DFT results

Calculations on the junction between GaAs and Al₀.₃₇₅Ga₀.₆₂₅As₀.₅P₀.₅, strained to GaAs (001) with HSE06+SOC yield an electron barrier from GaAs into Al₀.₃₇₅Ga₀.₆₂₅As₀.₅P₀.₅ of 0.179 eV, a hole barrier from GaAs into Al₀.₃₇₅Ga₀.₆₂₅As₀.₅P₀.₅ of 0.374 eV, a calculated bandgap of GaAs of 1.304 eV and a calculated bandgap of Al₀.₃₇₅Ga₀.₆₂₅As₀.₅P₀.₅ of 1.857 eV. Calculations on the junction between Ga₀.₆₈₇₅Al₀.₃₁₂₅N and GaN, strained to GaN (10−10) with HSE06+SOC yield an electron barrier from Ga0.6875Al0.3125N into GaN of -0.300 eV, a calculated bandgap of Ga0.6875Al0.3125N of 3.695 eV and a calculated bandgap of GaN of 3.222 eV. Calculations on KNbO3/BiAl0.25Y0.75O3 on NdScO3(001) with a dielectric-dependent hybrid+SOC (remark: this method failed a lab check: barrier for electrons) yield an electron barrier from KNbO₃ into BiAl₀.₂₅Y₀.₇₅O₃ of 1.63 eV. With HSE06+SOC, we obtain for InAs0.125Sb0.875/InSb on InSb(001) (remark: a layer has next to no gap) an electron barrier from InAs₀.₁₂₅Sb₀.₈₇₅ into InSb of 0.180 eV, a hole barrier from InAs₀.₁₂₅Sb₀.₈₇₅ into InSb of -0.007 eV, a calculated bandgap of InAs₀.₁₂₅Sb₀.₈₇₅ of -0.097 eV and a calculated bandgap of InSb of 0.077 eV. Calculations on GaP/AlP on Al0.1875Ga0.8125P(001) with HSE06+SOC yield an electron barrier from GaP into AlP of -0.597 eV, a hole barrier from GaP into AlP of 0.604 eV, a calculated bandgap of GaP of 2.206 eV and a calculated bandgap of AlP of 2.213 eV. In the lab, the interface of AlP with GaP (zincblende) shows a valence band offset of 0.55 eV (GaP's edge is the higher). With HSE06+SOC, we obtain for CdS0.375Se0.625/In0.8125Al0.1875As on InAs(110) (remark: this method failed a lab check: barrier for electrons) an electron barrier from CdS₀.₃₇₅Se₀.₆₂₅ into In₀.₈₁₂₅Al₀.₁₈₇₅As of -0.076 eV. With HSE06+SOC, we obtain for the junction between Sn₀.₀₉₃₇₅Si₀.₉₀₆₂₅ and Ge₀.₂₅Si₀.₇₅, strained to Si (001) an electron barrier from Sn0.09375Si0.90625 into Ge0.25Si0.75 of 0.108 eV, a calculated bandgap of Sn0.09375Si0.90625 of 0.693 eV and a calculated bandgap of Ge0.25Si0.75 of 0.935 eV. Calculations on InAs0.25P0.75/Al0.25Ga0.75Sb on Al0.25Ga0.75Sb(110) with HSE06+SOC yield an electron barrier from InAs₀.₂₅P₀.₇₅ into Al₀.₂₅Ga₀.₇₅Sb of 0.944 eV, a hole barrier from InAs₀.₂₅P₀.₇₅ into Al₀.₂₅Ga₀.₇₅Sb of -0.674 eV, a calculated bandgap of InAs₀.₂₅P₀.₇₅ of 0.598 eV and a calculated bandgap of Al₀.₂₅Ga₀.₇₅Sb of 0.867 eV. Calculations on the junction between CdSe₀.₂₅S₀.₇₅ and Zn₀.₀₆₂₅Mg₀.₉₃₇₅S₀.₉₃₇₅Te₀.₀₆₂₅, strained to ZnS₀.₃₇₅Te₀.₆₂₅ (110) with HSE06+SOC yield an electron barrier from CdSe0.25S0.75 into Zn0.0625Mg0.9375S0.9375Te0.0625 of 1.138 eV, a hole barrier from CdSe0.25S0.75 into Zn0.0625Mg0.9375S0.9375Te0.0625 of 0.336 eV, a calculated bandgap of CdSe0.25S0.75 of 1.836 eV and a calculated bandgap of Zn₀.₀₆₂₅Mg₀.₉₃₇₅S₀.₉₃₇₅Te₀.₀₆₂₅ of 3.309 eV. Calculations on the junction between Cd₀.₃₁₂₅Hg₀.₆₈₇₅S and MgSe₀.₈₇₅S₀.₁₂₅, strained to InP (001) with HSE06+SOC yield an electron barrier from Cd0.3125Hg0.6875S into MgSe0.875S0.125 of 2.010 eV, a hole barrier from Cd0.3125Hg0.6875S into MgSe0.875S0.125 of 0.753 eV, a calculated bandgap of Cd0.3125Hg0.6875S of 0.813 eV and a calculated bandgap of MgSe0.875S0.125 of 3.575 eV. With HSE06+SOC, we obtain for the junction between In₀.₇₅Ga₀.₂₅As₀.₈₁₂₅P₀.₁₈₇₅ and InP, strained to InP (001) an electron barrier from In₀.₇₅Ga₀.₂₅As₀.₈₁₂₅P₀.₁₈₇₅ into InP of 0.336 eV, a hole barrier from In₀.₇₅Ga₀.₂₅As₀.₈₁₂₅P₀.₁₈₇₅ into InP of 0.419 eV, a calculated bandgap of In₀.₇₅Ga₀.₂₅As₀.₈₁₂₅P₀.₁₈₇₅ of 0.630 eV and a calculated bandgap of InP of 1.384 eV. With HSE06+SOC, we obtain for the junction between Cd₀.₆₂₅Zn₀.₃₇₅Se and Zn₀.₆₈₇₅Cd₀.₃₁₂₅S₀.₃₇₅Se₀.₂₅Te₀.₃₇₅, strained to InP (001) an electron barrier from Cd0.625Zn0.375Se into Zn0.6875Cd0.3125S0.375Se0.25Te0.375 of 0.437 eV, a hole barrier from Cd0.625Zn0.375Se into Zn0.6875Cd0.3125S0.375Se0.25Te0.375 of -0.337 eV, a calculated bandgap of Cd0.625Zn0.375Se of 1.62 eV and a calculated bandgap of Zn₀.₆₈₇₅Cd₀.₃₁₂₅S₀.₃₇₅Se₀.₂₅Te₀.₃₇₅ of 1.72 eV. With HSE06+SOC, we obtain for the junction between Zn₀.₉₃₇₅Cd₀.₀₆₂₅S₀.₁₂₅Te₀.₈₇₅ and Mg₀.₆₈₇₅Cd₀.₃₁₂₅S, strained to InP (110) an electron barrier from Zn0.9375Cd0.0625S0.125Te0.875 into Mg0.6875Cd0.3125S of -0.574 eV, a hole barrier from Zn0.9375Cd0.0625S0.125Te0.875 into Mg0.6875Cd0.3125S of 1.951 eV, a calculated bandgap of Zn₀.₉₃₇₅Cd₀.₀₆₂₅S₀.₁₂₅Te₀.₈₇₅ of 1.813 eV and a calculated bandgap of Mg0.6875Cd0.3125S of 3.189 eV. With HSE06+SOC, we obtain for the junction between Zn₀.₁₈₇₅Mg₀.₈₁₂₅S₀.₁₈₇₅Se₀.₈₁₂₅ and ZnS₀.₃₁₂₅Se₀.₁₂₅Te₀.₅₆₂₅, strained to InP (001) an electron barrier from Zn₀.₁₈₇₅Mg₀.₈₁₂₅S₀.₁₈₇₅Se₀.₈₁₂₅ into ZnS₀.₃₁₂₅Se₀.₁₂₅Te₀.₅₆₂₅ of -0.027 eV, a hole barrier from Zn₀.₁₈₇₅Mg₀.₈₁₂₅S₀.₁₈₇₅Se₀.₈₁₂₅ into ZnS₀.₃₁₂₅Se₀.₁₂₅Te₀.₅₆₂₅ of -1.331 eV, a calculated bandgap of Zn₀.₁₈₇₅Mg₀.₈₁₂₅S₀.₁₈₇₅Se₀.₈₁₂₅ of 3.278 eV and a calculated bandgap of ZnS₀.₃₁₂₅Se₀.₁₂₅Te₀.₅₆₂₅ of 1.919 eV. With HSE06+SOC, we obtain for In0.25Al0.625Ga0.125Sb/In0.75Al0.0625Ga0.1875As0.375Sb0.625 on AlSb(001) an electron barrier from In₀.₂₅Al₀.₆₂₅Ga₀.₁₂₅Sb into In₀.₇₅Al₀.₀₆₂₅Ga₀.₁₈₇₅As₀.₃₇₅Sb₀.₆₂₅ of -1.011 eV, a hole barrier from In₀.₂₅Al₀.₆₂₅Ga₀.₁₂₅Sb into In₀.₇₅Al₀.₀₆₂₅Ga₀.₁₈₇₅As₀.₃₇₅Sb₀.₆₂₅ of -0.094 eV, a calculated bandgap of In₀.₂₅Al₀.₆₂₅Ga₀.₁₂₅Sb of 1.264 eV and a calculated bandgap of In₀.₇₅Al₀.₀₆₂₅Ga₀.₁₈₇₅As₀.₃₇₅Sb₀.₆₂₅ of 0.160 eV. Calculations on the junction between Si₀.₈₇₅Ge₀.₀₃₁₂₅Sn₀.₀₉₃₇₅ and Si, strained to Si (110) with HSE06+SOC yield an electron barrier from Si₀.₈₇₅Ge₀.₀₃₁₂₅Sn₀.₀₉₃₇₅ into Si of 0.145 eV, a hole barrier from Si₀.₈₇₅Ge₀.₀₃₁₂₅Sn₀.₀₉₃₇₅ into Si of 0.451 eV, a calculated bandgap of Si₀.₈₇₅Ge₀.₀₃₁₂₅Sn₀.₀₉₃₇₅ of 0.527 eV and a calculated bandgap of Si of 1.123 eV.